Crystal & Space group & Method & Largest principal value of the r2SCAN BTE lattice thermal conductivity tensor at room temperature [W/m·K] \\
\hline
chromium dinitride (CrN2) & P63/mmc & r2SCAN & 203.99 \\